Ba2 P2 Si1 (No. 14); HSE06 + SOC; undoped Seebeck coefficient with scattering by density of states (600 K): -236 μV/K; undoped Seebeck coefficient with scattering by density of states (900 K): -234 μV/K
luzonite-type InGa₃N₄, small hole polaron; r²SCAN (remark: no self-trapped carrier was found); trapping energy: 0.00 eV
CsAgIn₂Cl₈ (cesium silver indium chloride) (No. 148); r²SCAN+rVV10; mean Bader basin volume (Cs): 37.9 Å³; mean Bader basin volume (Ag): 19.2 Å³; mean Bader basin volume (In): 17.4 Å³; mean Bader basin volume (Cl): 31.4 Å³
V7Zn (I4/mmm); r²SCAN+SOC; volume: 13.3 Å³/atom
intermetallic La₃Pt₂Cu₄ (No. 12); r²SCAN; states at the Fermi level: 0.69 per eV per atom
As1 Rh1 S1 (No. 29), evaluated at temperature T = 600 K; r²SCAN; frequency below which heat is carried (50%): 89 cm-1; frequency below which heat is carried (90%): 155 cm-1
Ge2 In1 K1 O6 (No. 15); r²SCAN; volume: 13.4 Å³/atom
C1 Sc5 Se5 (No. 12); r²SCAN; permittivity at 633 nm (ε1): 11; permittivity at 633 nm (ε2): 3.6
Mg₃Cu₂Zn₂P₄ (magnesium copper zinc phosphide) (No. 164), p-type transport; HSE06 + SOC; Seebeck coefficient at 300 K (doping 1e+18 per cm³): 77 μV/K; Seebeck coefficient at 300 K (doping 1e+19 per cm³): 246 μV/K; Seebeck coefficient at 300 K (doping 1e+20 per cm³): 104 μV/K
PbCuO₂ (lead copper oxide) (No. 164); r²SCAN+U+rVV10; volume: 16.8 Å³/atom
Ca2 N1 Sb1 Sr1 (No. 123); r²SCAN; highest phonon frequency: 471 cm-1; highest longitudinal phonon frequency at gamma: 418 cm-1; mean phonon frequency: 182 cm-1; Debye temperature of the mean phonon frequency: 349 K; widest phonon gap: 0 cm-1; zero point energy: 33.9 meV/atom
Pb4 Se1 Te3 (No. 47), neutral O interstitial, 32-atom host supercell; RS-DDH; calculated widest gap near the Fermi level: 0.734 eV; calculated gap between filled and empty levels: 0.734 eV
ZrCrAl5 (P4/mmm); r²SCAN; bulk modulus: 99 GPa
intermetallic Mn₄Co₃ (No. 148); GGA-PBEsol (remark: doubtful); density of states within about 0.4 eV of the Fermi level: 0.845 states/eV per atom; spin polarisation near the Fermi level: 58.76 %; largest spin moment on one atom: 2.727 μB
Al1 As1 In2 P2 (No. 156); HSE06; calculated band gap: 1.82 eV
BaLaTi2O5 (P4/mmm); WC; density of states within about 0.2 eV of the Fermi level: 0.379 states/eV per atom
intermetallic CaPtIn₂ (No. 63); the Boltzmann equation for a metal (on r²SCAN's electron-phonon coupling, with PBEsol's spin-orbit correction); mean free path of electrons at 300 K in r2SCAN, with any correction for spin-orbit coupling: 10.5 nm; phonon-limited resistivity at 300 K in r2SCAN, with any correction for spin-orbit coupling: 17.17 μΩ cm; resistivity at 300 K of a square wire 8 nm wide in r2SCAN, with any correction for spin-orbit coupling: 28.8 μΩ cm; Drude lifetime of the electrons at 300 K: 13.7 fs; ratio of the highest to the lowest resistivity by direction in r2SCAN, with any correction for spin-orbit coupling: 2.06; phonon-limited resistivity at 300 K along the best direction in r2SCAN, with any correction for spin-orbit coupling: 13.43 μΩ cm
zeta-Ti₄N₃, (112̄0) face, 5.9 Å thick film; HSE06; work function: 3.03 eV
C₅H₁₁O₆P (No. 2); r²SCAN+rVV10; electrons per atom (filled shells, C 2p): 2.7; band centre from the valence band top (filled shells, C 2p): -5.02 eV; electrons per atom (filled shells, H 1s): 0.7; band centre from the valence band top (filled shells, H 1s): -5.27 eV; electrons per atom (filled shells, P 3p): 1.1; band centre from the valence band top (filled shells, P 3p): -6.23 eV
Y₂S₃ (yttrium sulfide) (No. 11); GGA-PBEsol; volume: 23.9 Å³/atom
O2 Te1 Y2 (No. 139); r²SCAN; electronic permittivity by r2SCAN: 6.30
Li₃CrO₄ (lithium chromium oxide) (No. 19); r²SCAN+U; rms displacement along one axis at 298 K (Li): 0.116 Å; rms displacement along one axis at 298 K (Cr): 0.079 Å; rms displacement along one axis at 298 K (O): 0.100 Å
Ag2InGaS4 (I-4); r²SCAN; calculated band gap: 1.17 eV
L12 TiRh₃, (110) plane strained biaxially by +2.4%; GGA-PBEsol (remark: doubtful: the k-mesh, or the interpolation on it, may be too coarse); density of states within about 0.2 eV of the Fermi level: 0.986 states/eV per atom
Rb₂AcPuO₆ (rubidium actinium plutonium oxide) (No. 225); r²SCAN+U; magnetic moment: 0.00 μB/atom
Sr4Bi2O (I4/mmm); HSE06 + SOC; undoped Seebeck coefficient (a, 600 K): -83 μV/K; undoped Seebeck coefficient (a, 900 K): -50 μV/K; undoped Seebeck coefficient (c, 900 K): 86 μV/K
LiGaVO₄ (lithium gallium vanadium oxide) (No. 12); r²SCAN+U shifted to the HSE06 gap; refractive index at long wavelengths: 2.07; electronic permittivity: 4.30; refractive index at 589 nm: 2.16; birefringence at long wavelengths: 0.156; birefringence at 589 nm: 0.191; onset of direct absorption at 1 per μm: 2.70 eV
Ag2 Cd1 Se3 Si1 Te1 (No. 8), substitutional Ni impurity at the Cd site; HSE06; transition level above valence band (0/-1): 0.71 eV; transition level below conduction band (0/-1): 0.50 eV
rock-salt BaO (Fm-3m), F on O's site; r²SCAN with HSE06 band edges (remark: further charges may be stable); transition level above valence band (+1/0): 3.32 eV; transition level below conduction band (+1/0): 0.00 eV
AlₓZr₁₋ₓB₂ (x = 0.25) (No. 191), random solid solution; r²SCAN; volume: 9.9 Å³/atom
Cs1 O6 Pa1 Te1 (No. 74); r²SCAN; elastic constant (C44): 55.8 GPa; elastic constant (C55): 78.2 GPa; elastic constant (C66): 50.5 GPa
Mg3Rh4Sn (R-3m); r²SCAN; states at the Fermi level: 0.32 per eV per atom